Computed values

| formula | symmetry | method | result |
|---|---|---|---|
| BaEr$_2$Se$_4$ | #62 | r2SCAN+rVV10 | mean phonon frequency (Ba) 90 cm-1; mean phonon frequency (Er) 102 cm-1; mean phonon frequency (Se) 138 cm-1 |
| C$_4$H$_{14}$F$_5$N$_2$Sc | #72 | r2SCAN+rVV10 | mean phonon frequency (N) 735 cm-1; mean phonon frequency (H) 1740 cm-1; mean phonon frequency (Sc) 305 cm-1; mean phonon frequency (C) 815 cm-1; mean phonon frequency (F) 245 cm-1 |
| Zn2V3O8 | C2/m | r2SCAN+U | mean phonon frequency (Zn) 167 cm-1; mean phonon frequency (V) 293 cm-1; mean phonon frequency (O) 451 cm-1 |
| AgF$_4$Na$_2$ | #14 | r²SCAN | mean phonon frequency (Na) 203 cm-1; mean phonon frequency (Ag) 146 cm-1; mean phonon frequency (F) 255 cm-1 |
| F$_4$In | #12 | r2SCAN+rVV10 | mean phonon frequency (In) 172 cm-1; mean phonon frequency (F) 295 cm-1 |
| AlCrRhO6 | P42nm | r²SCAN | mean phonon frequency (Al) 386 cm-1; mean phonon frequency (Cr) 285 cm-1; mean phonon frequency (Rh) 265 cm-1; mean phonon frequency (O) 485 cm-1 |
| antifluorite lithium telluride | #225 | r²SCAN | mean phonon frequency (Li) 278 cm-1; mean phonon frequency (Te) 86 cm-1 |
| half-Heusler DyNiSb | - | r²SCAN | mean phonon frequency (Dy) 120 cm-1; mean phonon frequency (Ni) 158 cm-1; mean phonon frequency (Sb) 138 cm-1 |
| Ca$_3$Cu$_2$Mg$_2$Sb$_4$ | #164 | r2SCAN+rVV10 | mean phonon frequency (Ca) 153 cm-1; mean phonon frequency (Mg) 234 cm-1; mean phonon frequency (Cu) 119 cm-1; mean phonon frequency (Sb) 112 cm-1 |
| F$_4$FeSr | #140 | r2SCAN+U | mean phonon frequency (Sr) 148 cm-1; mean phonon frequency (Fe) 198 cm-1; mean phonon frequency (F) 255 cm-1 |
| CoF$_6$Sn | #148 | r2SCAN+U | mean phonon frequency (Co) 219 cm-1; mean phonon frequency (Sn) 222 cm-1; mean phonon frequency (F) 306 cm-1 |
| copper(II) hexafluoroarsenate | #2 | r2SCAN+rVV10 | mean phonon frequency (Cu) 203 cm-1; mean phonon frequency (As) 343 cm-1; mean phonon frequency (F) 359 cm-1 |